Task: estimate the HSE06 result for Na2O (space group R-3m).
Answer: unit cell volume (hexagonal axes) 310.6 Å³ and number of atoms in the cell 18

Q: What does HSE06 give for Mg5S4Se (space group I4/mmm)?
A: The unit cell volume (20 atoms) is 362.2 Å³ and the volume per atom is 18.11 Å³.

Q: What does PBEsol give for monoclinic LuScAl4S8 (space group #12)?
A: The volume of the conventional unit cell (28 atoms) is 540.8 Å³.

Q: What does HSE06 give for monoclinic Pd2Pt3Te (space group #12)?
A: The volume of the unit cell is 193.8 Å³ and the number of formula units Z is 2.

Q: What does PBEsol give for tetragonal Li8Cu (space group #139)?
A: The cell volume is 312.6 Å³ and the number of formula units Z is 2.

Q: What does HISS give for ZrFe4Ge2 (space group P42/mnm) (remark: doubtful)?
A: The volume of the conventional unit cell is 208.3 Å³ and the number of atoms in the cell is 14.

Q: What does PBE+U give for monoclinic Li4In3CoO8 (space group #12)?
A: The cell volume (32 atoms) is 344.3 Å³.

Task: estimate the r2SCAN+D3(BJ) result for monoclinic Bi2OS2 (space group #12).
Answer: cell volume 465.8 Å³ and number of formula units Z 4

Q: What does PBE give for cubic RbLiTi4O8 (space group #216)?
A: The cell volume (56 atoms) is 699.0 Å³ and the volume per atom is 12.48 Å³.

Q: What does LDA give for rhombohedral BaYbO2 (space group #166)?
A: The conventional cell volume (hexagonal axes) is 187.9 Å³ and the number of atoms in the cell is 12.

Task: estimate the r2SCAN+rVV10 result for orthorhombic KLiAs2 (space group #20).
Answer: unit cell volume 408.2 Å³ and number of formula units Z 4

Q: What does PBE give for TiSi2C3 (space group P63mc)?
A: The cell volume (Z = 2) is 136.5 Å³ and the volume per atom is 11.38 Å³.

Q: What does PBEsol give for rhombohedral Li2TaAsO6 (space group #148)?
A: The cell volume V (hexagonal axes, Z = 3) is 289.2 Å³.

Q: What does LDA give for scheelite LiYF4?
A: The volume of the unit cell (24 atoms) is 270.2 Å³.

Q: What does r2SCAN+rVV10 give for tetragonal ZnSiN2 (space group #122)?
A: The unit-cell volume (Z = 4) is 162.9 Å³ and the volume per atom is 10.18 Å³.

Q: What does PET-OMAD-S (machine-learned potential) give for orthorhombic CaMg2S3 (space group #71)?
A: The unit cell volume (12 atoms) is 228.9 Å³ and the volume per atom is 19.07 Å³.